{"formula": "Ti4O7", "sg": "P-1", "xc": "r2SCAN+DMFT at 600 K with no U on the anions", "weight of the conductivity under 0.5 eV by DMFT, as a share of the bands' [%]": 68, "daylight transmittance of a metal's 10 nm film by DMFT [%]": 90, "solar absorptance of a flat surface by DMFT [%]": 78.2, "absorption coefficient at 5000 nm by DMFT [per μm]": 13.6, "reflectance at 5000 nm by DMFT [%]": 70, "paramagnet's gap in DMFT's optics [eV]": 0.0, "measured": "Ti4O7 (phase not stated): optical gap 0.25 eV (low-temperature phase, approximate, optical absorption onset)"}
{"formula": "Pa2NiSi3", "sg": "Pmm2, no. 25", "xc": "DFT (r2SCAN)", "states at the Fermi level per eV per atom of its element (Pa 6d)": 0.62, "states at the Fermi level per eV per atom of its element (Pa 5f)": 1.89, "states at the Fermi level per eV per atom of its element (Ni 3d)": 0.39, "states at the Fermi level per eV per atom of its element (Si 3p)": 0.17}
{"formula": "CaMoON2", "sg": "P1, no. 1", "xc": "DFT (r2SCAN)", "mean Bader charge (Ca) [e]": 1.58, "mean Bader charge (Mo) [e]": 2.41, "mean Bader charge (O) [e]": -1.28, "mean Bader charge (N) [e]": -1.36}
{"formula": "ordered LiMg0.5Cd0.5", "sg": "Fm-3m, no. 225", "case": "on the lattice of Li2MgIn", "xc": "vdW-DF-cx", "density of states within about 0.2 eV of the Fermi level [states/eV per atom]": 0.358, "mean Fermi velocity [10⁵ m/s]": 9.833}
{"formula": "LaAgO2", "sg": "R-3m, no. 166", "xc": "hybrid DFT (HSE06)", "calculated least direct gap [eV]": 4.28}
{"formula": "Fe6Ti4O15", "sg": "P-1, no. 2", "xc": "r2SCAN+U", "mean Bader basin volume (Fe) [Å³]": 8.8, "mean Bader basin volume (Ti) [Å³]": 6.9, "mean Bader basin volume (O) [Å³]": 12.1}
{"formula": "Rb2NaCrF6", "sg": "Fm-3m, no. 225", "xc": "r2SCAN+U", "rms displacement along one axis at 298 K (Rb) [Å]": 0.115, "rms displacement along one axis at 298 K (Na) [Å]": 0.102, "rms displacement along one axis at 298 K (Cr) [Å]": 0.081, "rms displacement along one axis at 298 K (F) [Å]": 0.119}
{"formula": "alpha-aluminium fluoride", "case": "Be(Al)", "xc": "r2SCAN with HSE06 band edges", "remark": "further charges may be stable", "transition level above valence band (0/-1) [eV]": 3.73, "transition level below conduction band (0/-1) [eV]": 6.78}
{"formula": "BaCuAlGe2", "sg": "I-4m2, no. 119", "xc": "DFT (r2SCAN)", "nearest neighbours (Al–Ge) [Å]": 2.58, "nearest neighbours (Cu–Ge) [Å]": 2.58, "nearest neighbours (Ba–Ge) [Å]": 3.41}
{"formula": "H4CuO2Cl2", "sg": "Pmna", "case": "at 5 GPa", "xc": "r2SCAN+D3(BJ)", "largest spin moment on one atom [μB]": 0.662}
{"formula": "TlBS3", "sg": "P2_1/c, no. 14", "xc": "DFT (r2SCAN)", "electron effective mass [electron masses]": 0.60}
{"formula": "K4TaNb3N8", "sg": "P-4, no. 81", "xc": "TASK", "hole mass (harmonic mean over directions) [m_e]": 1.034, "median energy of the optical transitions [eV]": 6.049}
{"formula": "BaAg2(011) on ferroelectric orthorhombic HfO2(210)", "xc": "r2SCAN+rVV10", "shortest distance across [Å]": 2.46, "interface dipole [eV]": -0.95}
{"formula": "RbBiO3", "sg": "R-3, no. 148", "xc": "DFT (r2SCAN)", "hole mass (in the ab plane) [m_e]": 7.7, "hole mass (along c) [m_e]": 12}
{"formula": "BaPt4B", "sg": "P6/mmm, no. 191", "xc": "DFT (r2SCAN)", "colour CIELAB (L*)": 78, "colour CIELAB (a*)": -3, "colour CIELAB (b*)": 5, "colour CIELAB (C*)": 6}
{"formula": "C14H13Ag2NO5P2", "sg": "P-1, no. 2", "xc": "r2SCAN+rVV10", "shear modulus [GPa]": 4.4, "Young's modulus [GPa]": 11.8, "Poisson ratio": 0.36, "density [g/cm³]": 2.30, "hydrostatic bulk modulus [GPa]": 12.7, "universal anisotropy index": 6.2}
{"formula": "BaCaTiO4", "sg": "P2_1/m, no. 11", "xc": "DFT (r2SCAN)", "mean Bader charge (Ba) [e]": 1.60, "mean Bader charge (Ca) [e]": 1.58, "mean Bader charge (Ti) [e]": 2.14, "mean Bader charge (O) [e]": -1.33}
{"formula": "PrIn2Cl5", "sg": "Pnma", "xc": "r2SCAN+rVV10", "rms displacement along one axis at 0 K (Pr) [Å]": 0.040, "rms displacement along one axis at 0 K (In) [Å]": 0.058, "rms displacement along one axis at 0 K (Cl) [Å]": 0.065}
{"formula": "CaMg30NbO32", "sg": "P4/mmm, no. 123", "xc": "r2SCAN shifted to the HSE06 gap", "calculated onset above band gap [eV]": 1.30, "onset of direct absorption at 10 per μm [eV]": 4.78, "direct absorption at 589 nm [per μm]": 0.0061, "efficiency of an ideal solar cell 0.5 μm thick by direct absorption [%]": 0.7}
{"formula": "MgSnP", "case": "(100)-cut slab, about 9 Å thick (on the ordered crystal's own axes), with Cd for the outermost Mg", "xc": "hybrid DFT (HSE06)", "calculated band gap [eV]": 0.00}
{"formula": "NbNiP", "sg": "Pnma", "xc": "DFT (r2SCAN)", "mean Bader basin volume (Nb) [Å³]": 13.0, "mean Bader basin volume (Ni) [Å³]": 10.7, "mean Bader basin volume (P) [Å³]": 14.9}
{"formula": "Zr4Co2In5", "sg": "P2/m", "case": "(001) surface, ending in half a plane of In over In and Zr", "xc": "DFT (r2SCAN)", "tensile surface stress averaged over directions [N/m]": 1.2}
{"formula": "Ti8MoAl2", "sg": "C2/m", "xc": "DFT (r2SCAN)", "states at the Fermi level [per eV per atom]": 0.65}
{"formula": "LiHgO", "sg": "C2/m", "xc": "r2SCAN+rVV10 shifted to the HSE06 gap", "refractive index at long wavelengths": 2.52, "electronic permittivity": 6.36, "refractive index at 589 nm": 2.80, "birefringence at long wavelengths": 0.452, "birefringence at 589 nm": 0.533, "onset of direct absorption at 1 per μm [eV]": 2.62}
{"formula": "(110)-oriented K2CuAs surface", "sg": "Cmcm, no. 63", "xc": "DFT (r2SCAN)", "surface energy [J/m²]": 0.39}
{"formula": "SmZnPO", "sg": "R-3m", "case": "at 300 K", "xc": "DFT (r2SCAN)", "cubic forces at classical thermal displacements percent of harmonic": 18, "four phonon percent of heat carrying phonons scattering": 7, "tunnelling percent of conductivity": 2}
{"formula": "Yb2HgO4", "sg": "C2/m", "xc": "DFT (r2SCAN)", "nearest neighbours (Hg–O) [Å]": 1.99, "nearest neighbours (Yb–O) [Å]": 2.18}
{"formula": "CoPtSbO6", "sg": "P-31c, no. 163", "xc": "r2SCAN+U", "plasma frequency [eV]": 1.46, "rms Fermi velocity [×10⁵ m/s]": 1.66, "resistivity times mean free path [×10⁻¹⁶ Ω m²]": 39.9, "lowest plasma frequency [eV]": 1.43, "highest plasma frequency [eV]": 1.52, "resistivity times mean free path along best axis [×10⁻¹⁶ Ω m²]": 35.5}
{"formula": "ScTiPbN", "sg": "P-6m2, no. 187", "xc": "DFT (r2SCAN)", "formation energy [eV per atom]": -1.18}
{"formula": "La5Ir2Cu", "sg": "I4/mcm, no. 140", "xc": "DFT (r2SCAN)", "mean Bader charge (La) [e]": 1.10, "mean Bader charge (Ir) [e]": -1.99, "mean Bader charge (Cu) [e]": -1.52}
{"formula": "ZrGaAl2", "sg": "I4/mmm, no. 139", "xc": "DFT (r2SCAN)", "lowest optical phonon at the zone centre (negative if imaginary) [cm⁻¹]": 69.88}
{"formula": "Zr3TiP2Te4", "sg": "Pm, no. 6", "case": "on the lattice of Zr3TiP2Se4", "xc": "r2SCAN+D3(BJ)", "lowest optical phonon at the zone centre (negative if imaginary) [cm⁻¹]": 88.55}